First-principles data

compound, space group, functional, Drude plasma frequency [eV], "vF,rms [×10⁵ m/s]", ρλ [×10⁻¹⁶ Ω m²], minimum plasma frequency [eV], "ωp,max [eV]", best-axis ρλ [×10⁻¹⁶ Ω m²]
KV₂Br₆, "C2/m, #12", r2SCAN+U+rVV10, 0.39, 0.76, 274, 0.14, 0.56, 136